First-principles data

1. Zn2GaPN4 in Pc, monoclinic: HSE06 HSE06 minimum same-k energy spacing from the lowest conduction band to the next near the conduction band minimum (up to 5 eV) 2.00 eV
2. Tl2SrTe2 in P-3m1, trigonal: HSE06 HSE06 minimum same-k energy spacing from the lowest conduction band to the next near the conduction band minimum (up to 5 eV) 1.19 eV, larger of the average electron and hole effective masses in HSE06 0.41 m₀